We ran r2SCAN+rVV10 shifted to the HSE06 gap on Cs$_{2}$PbBr$_{6}$ in Fm-3m and found that its α$_{dir}$(589 nm) is 8.0 per μm and its maximum theoretical PV efficiency for a 0.5-micrometer-thick absorber (direct absorption only) is 22.4 %.
When Ba$_{2}$CrSnO$_{6}$ in I4/mmm is calculated with r2SCAN+U shifted to the HSE06 gap, the α$_{dir}$(589 nm) is 0.00 per μm and the maximum theoretical PV efficiency for a 0.5-micrometer-thick absorber (direct absorption only) is 9.7 %.
When In7RhGeO8 in F-43m is calculated with r2SCAN shifted to the HSE06 gap, the α$_{dir}$(589 nm) is 4.9 per μm and the maximum theoretical PV efficiency for a 0.5-micrometer-thick absorber (direct absorption only) is 26.1 %.
When Cs$_{2}$PoBr$_{6}$ in Fm-3m is calculated with r2SCAN shifted to the HSE06 gap + SOC, the α$_{dir}$(589 nm) is 0.00 per μm and the maximum theoretical PV efficiency for a 0.5-micrometer-thick absorber (direct absorption only) is 10.5 %.